## NY(0001) slab (P6₃/mmc)
r2SCAN results
E_vac − E_VBM: 3.58 eV